DFT results

CuSbTe2 (P3m1, No. 156) | DFT (PBEsol) | unit cell volume (Z = 1) 121.7 Å³
LiGdSiS4 (I-4, No. 82) | r2SCAN meta-GGA | unit cell volume 289.0 Å³ | number of atoms in the cell 14
GeSi11 (P3m1, No. 156) | SevenNet-l3i5 (machine-learned potential) | unit cell volume 248.1 Å³ | number of formula units Z 1
PdAg2Au2 (C2/m, No. 12) | r2SCAN meta-GGA | unit cell volume 168.2 Å³ | number of atoms in the cell 10
In2O3 (Pbcn, No. 60) | PBE0-1/3 | unit cell volume (Z = 4) 242.1 Å³
anatase HfO2 | DFT (PBEsol) | unit cell volume (12 atoms) 165.1 Å³
BaAg2VS4 (I222, No. 23) | r2SCAN meta-GGA | unit cell volume (16 atoms) 377.8 Å³
ordered In1.5Al0.5O3 (Ia-3, No. 206) | HSE06 hybrid DFT | unit cell volume (80 atoms) 948.8 Å³
TaNb3As2P2 (Cm, No. 8) | DFT (PBEsol) | unit cell volume 260.9 Å³ | number of formula units Z 2
CsGaTe2 (P-1, No. 2) | vdW-DF3-opt2 | unit cell volume (Z = 2) 317.2 Å³ | volume per atom 39.65 Å³
PbSb2O6 (P-31m) | r2SCAN meta-GGA | unit cell volume 132.3 Å³ | number of atoms in the cell 9
GaMoO4F (P4/nmm, No. 129) | r2SCAN meta-GGA | unit cell volume (Z = 2) 182.6 Å³ | volume per atom 13.04 Å³
W3VCN (Imm2, No. 44) | MS-PBEl | unit cell volume 140.9 Å³ | number of formula units Z 2
Ir2NiCoAl4 (Cmmm) | HISS | unit cell volume (Z = 2) 196.3 Å³ | volume per atom 12.27 Å³
Ti8N7 (P-3m1, No. 164) | r2SCAN meta-GGA | unit cell volume (Z = 1) 150.4 Å³ | volume per atom 10.03 Å³
HfSe (F-43m, No. 216) | r2SCAN meta-GGA | unit cell volume 209.4 Å³ | number of formula units Z 4 | volume per atom 26.18 Å³
CdTe | DFT (PBE) | unit cell volume (8 atoms) 290.3 Å³
RuO2 (P4_2/mnm, No. 136) | vdW-DF3-opt2 | unit cell volume 62.70 Å³ | number of formula units Z 2 | volume per atom 10.45 Å³
BNH5Br (Cmc2_1, No. 36) | r2SCAN+rVV10 | unit cell volume (32 atoms) 338.4 Å³
IrI2Br2 (P-1, No. 2) | r2SCAN+rVV10 | unit cell volume (Z = 12) 1922 Å³
InGa6As3Sb4 (R3m, No. 160) | DFT (PBEsol) | unit cell volume (hexagonal axes) 1128 Å³ | number of atoms in the cell 42
Co4AgRuAl4 (P2/m, No. 10) | HSE06 hybrid DFT (remark: doubtful) | unit cell volume 138.1 Å³ | number of formula units Z 1
NaGe3P3 (Pmc2_1, No. 26) | SCAN | unit cell volume (Z = 2) 315.7 Å³
In2AlAs3 (P3m1, No. 156) | DFT (PBEsol) | unit cell volume 157.6 Å³ | number of formula units Z 1